Simulation summary

compound	space group	functional	result
AlFO	P-3	DFT (PBE)	total spin moment per formula unit 0.00 μB
SrRhO3	Pnma	r2SCAN meta-GGA	total magnetic moment per formula unit 1.0 μB